At the DFT-r2SCAN level, Ti2WGa (space group P4/mmm) shows a shear elastic modulus of 78.3 GPa, a tensile modulus of 202 GPa, a Poisson's ratio of 0.29, a D_calc of 9.18 g/cm3, a modulus of hydrostatic compression of 159 GPa and a universal anisotropy index A^U of 0.11. At the r²SCAN+rVV10 level, LiScSb4O8 (space group P-4b2) shows a shear elastic modulus of 17 GPa and a tensile modulus of 46 GPa. According to r²SCAN+rVV10, WMoSeS3 (space group P3m1, #156) has a shear elastic modulus of 40.3 GPa, a tensile modulus of 98.0 GPa, a Poisson's ratio of 0.22, a D_calc of 6.73 g/cm3, a modulus of hydrostatic compression of 40.7 GPa and a universal anisotropy index A^U of 5.4. At the DFT-r2SCAN level, YFeCoP2 (space group I-4m2) shows a shear elastic modulus of 86.2 GPa, a tensile modulus of 213 GPa, a Poisson's ratio of 0.24, a D_calc of 6.34 g/cm3, a modulus of hydrostatic compression of 134 GPa and a universal anisotropy index A^U of 0.82. At the DFT-r2SCAN level, CaAu2 (space group Imma) shows a shear elastic modulus of 16.0 GPa, a tensile modulus of 44.9 GPa, a Poisson's ratio of 0.40, a D_calc of 10.7 g/cm3, a modulus of hydrostatic compression of 71.9 GPa and a universal anisotropy index A^U of 2.4. At the DFT-r2SCAN level, Sr2Ir4Ge3As (space group P-4m2) shows a shear elastic modulus of 49.2 GPa, a tensile modulus of 132 GPa, a Poisson's ratio of 0.34, a D_calc of 10.9 g/cm3, a modulus of hydrostatic compression of 137 GPa and a universal anisotropy index A^U of 0.14. According to DFT-r2SCAN, Rb2W2O3(O2)4·3H2O (space group P-1, #2) has a shear elastic modulus of 10.2 GPa, a tensile modulus of 26.8 GPa, a Poisson's ratio of 0.32, a D_calc of 4.34 g/cm3, a modulus of hydrostatic compression of 24.2 GPa and a universal anisotropy index A^U of 1.0. At the DFT-r2SCAN level, PdGeTe (space group P213) shows a shear elastic modulus of 42.5 GPa, a tensile modulus of 111 GPa, a Poisson's ratio of 0.31, a D_calc of 8.04 g/cm3, a modulus of hydrostatic compression of 96.1 GPa and a universal anisotropy index A^U of 0.54. At the DFT-r2SCAN level, Rb2VOF5 (space group I4mm, #107) shows a shear elastic modulus of 8.1 GPa, a tensile modulus of 21.4 GPa, a Poisson's ratio of 0.32, a D_calc of 3.56 g/cm3, a modulus of hydrostatic compression of 20.0 GPa and a universal anisotropy index A^U of 0.06. According to DFT-r2SCAN, YBiWO6 (space group P-31c, #163) has a shear elastic modulus of 62.4 GPa, a tensile modulus of 162 GPa, a Poisson's ratio of 0.30, a D_calc of 7.57 g/cm3, a modulus of hydrostatic compression of 120 GPa and a universal anisotropy index A^U of 0.72. At the DFT-r2SCAN level, Ca12Al14O33 (space group I-4, #82) shows a shear elastic modulus of 53.8 GPa, a tensile modulus of 138 GPa, a Poisson's ratio of 0.28, a D_calc of 2.69 g/cm3, a modulus of hydrostatic compression of 105 GPa and a universal anisotropy index A^U of 0.03. In experiments on Ca12Al14O33 (cubic, I-43d), the density is 2.68 g/cm³ (anhydrous). According to DFT-r2SCAN, MgPd5Se (space group P4/mmm, #123) has a shear elastic modulus of 50.0 GPa, a tensile modulus of 134 GPa, a Poisson's ratio of 0.34, a D_calc of 9.44 g/cm3, a modulus of hydrostatic compression of 140 GPa and a universal anisotropy index A^U of 0.38. At the DFT-r2SCAN level, Sr2AlZrO6 (space group Fm-3m) shows a shear elastic modulus of 89.6 GPa, a tensile modulus of 228 GPa, a Poisson's ratio of 0.27, a D_calc of 5.18 g/cm3, a modulus of hydrostatic compression of 165 GPa and a universal anisotropy index A^U of 0.04. At the r²SCAN+U level, NiVO3 (space group P-1, #2) shows a shear elastic modulus of 91.8 GPa, a tensile modulus of 238 GPa, a Poisson's ratio of 0.30, a D_calc of 5.33 g/cm3, a modulus of hydrostatic compression of 197 GPa and a universal anisotropy index A^U of 0.09. According to DFT-r2SCAN, La2RuAg (space group P2/m, #10) has a shear elastic modulus of 17.0 GPa, a tensile modulus of 46.4 GPa, a Poisson's ratio of 0.37, a D_calc of 7.97 g/cm3, a modulus of hydrostatic compression of 56.9 GPa and a universal anisotropy index A^U of 1.7. According to DFT-r2SCAN, Pd5Cu6Au (space group Cmmm, #65) has a shear elastic modulus of 51.4 GPa, a tensile modulus of 140 GPa, a Poisson's ratio of 0.36, a D_calc of 11.5 g/cm3, a modulus of hydrostatic compression of 172 GPa and a universal anisotropy index A^U of 5.1. At the DFT-r2SCAN level, TiMnGa2 (space group P4/mmm, #123) shows a shear elastic modulus of 73 GPa and a tensile modulus of 178 GPa. At the DFT-r2SCAN level, CrNiAl2 (space group P4/mmm, #123) shows a shear elastic modulus of 77.2 GPa, a tensile modulus of 192 GPa, a Poisson's ratio of 0.24, a D_calc of 5.31 g/cm3, a modulus of hydrostatic compression of 124 GPa and a universal anisotropy index A^U of 4.0. According to r²SCAN+rVV10, Ba2RuRhSi2 (space group P-4m2, #115) has a shear elastic modulus of 20.5 GPa, a tensile modulus of 50.8 GPa, a Poisson's ratio of 0.24, a D_calc of 5.32 g/cm3, a modulus of hydrostatic compression of 23.4 GPa and a universal anisotropy index A^U of 6.6. At the DFT-r2SCAN level, Mg17Al11Ge (space group Cm) shows a shear elastic modulus of 26.8 GPa, a tensile modulus of 69.0 GPa, a Poisson's ratio of 0.29, a D_calc of 2.28 g/cm3, a modulus of hydrostatic compression of 54.1 GPa and a universal anisotropy index A^U of 0.30. At the DFT-r2SCAN level, La2Au4ZnAl3 (space group P-4m2, #115) shows a shear elastic modulus of 32.5 GPa, a tensile modulus of 88.1 GPa, a Poisson's ratio of 0.35, a D_calc of 9.68 g/cm3, a modulus of hydrostatic compression of 101 GPa and a universal anisotropy index A^U of 0.51. At the DFT-r2SCAN level, NbNi6Al (space group P4/mmm, #123) shows a shear elastic modulus of 109 GPa and a tensile modulus of 280 GPa. According to DFT-r2SCAN, Sc2MgNi2 (space group P4/mbm) has a shear elastic modulus of 25.3 GPa, a tensile modulus of 69.4 GPa, a Poisson's ratio of 0.37, a D_calc of 4.51 g/cm3, a modulus of hydrostatic compression of 90.2 GPa and a universal anisotropy index A^U of 1.3. At the DFT-r2SCAN level, MgV2O6 (space group P-1, #2) shows a shear elastic modulus of 54 GPa and a tensile modulus of 134 GPa. According to DFT-r2SCAN, TmCuAl (space group P-62m, #189) has a shear elastic modulus of 47.3 GPa, a tensile modulus of 122 GPa, a Poisson's ratio of 0.29, a D_calc of 7.90 g/cm3, a modulus of hydrostatic compression of 94.7 GPa and a universal anisotropy index A^U of 1.2. At the DFT-r2SCAN level, Pt2PdIn (space group I-4m2) shows a shear elastic modulus of 53.7 GPa, a tensile modulus of 148 GPa, a Poisson's ratio of 0.37, a D_calc of 15.7 g/cm3, a modulus of hydrostatic compression of 195 GPa and a universal anisotropy index A^U of 0.86. According to r²SCAN+rVV10, PtAuTe4 (space group C2/m, #12) has a shear elastic modulus of 33.2 GPa, a tensile modulus of 84.4 GPa, a Poisson's ratio of 0.27, a D_calc of 9.79 g/cm3, a modulus of hydrostatic compression of 57.2 GPa and a universal anisotropy index A^U of 1.4. At the DFT-r2SCAN level, NbNiAl (space group F-43m, #216) shows a shear elastic modulus of 89 GPa and a tensile modulus of 225 GPa. At the r²SCAN+rVV10 level, Y2TeS2 (space group P-3m1) shows a shear elastic modulus of 26.4 GPa, a tensile modulus of 70.1 GPa, a Poisson's ratio of 0.33, a D_calc of 4.66 g/cm3, a modulus of hydrostatic compression of 67.5 GPa and a universal anisotropy index A^U of 1.3. At the r²SCAN+rVV10 level, Sr3LaBi4Cu2O12 (space group P1, #1) shows a shear elastic modulus of 33.0 GPa, a tensile modulus of 84.1 GPa, a Poisson's ratio of 0.27, a D_calc of 7.51 g/cm3, a modulus of hydrostatic compression of 58.3 GPa and a universal anisotropy index A^U of 0.98. According to DFT-r2SCAN, ordered Zr1.5Ti0.5In (space group Cmmm, #65) has a shear elastic modulus of 42.3 GPa, a tensile modulus of 111 GPa, a Poisson's ratio of 0.31, a D_calc of 7.09 g/cm3, a modulus of hydrostatic compression of 99.0 GPa and a universal anisotropy index A^U of 2.3. According to DFT-r2SCAN, HfGeAs (space group P4/nmm) has a shear elastic modulus of 72 GPa and a tensile modulus of 181 GPa.